DFT results

DFT (r2SCAN) gives Mn4NbS8 (manganese niobium sulfide) [Cm] a largest atomic moment of 3.96 μB, a magnetisation of 0.00 T and a lead of parallel spins over the best other order of -9 meV per magnetic atom.

Experiment gives ZnS (cubic, F-43m) at ambient pressure a = 5.41 Å (300 K). Experiment gives ZnS (sphalerite, F-43m) at ambient pressure a density of 4.04 g/cm³ (CVD material). DFT-PBEsol predicts that zinc-blende ZnS [F-43m] (at 10 GPa) has a lattice constant a of 5.176 Å, a density of 4.668 g/cm³, a mean distance to the nearest neighbour of 2.241 Å, a shortest distance from S to its first shell of neighbours of 2.241 Å, a longest distance from S to its first shell of neighbours of 2.241 Å and a change in volume of -9.501 %.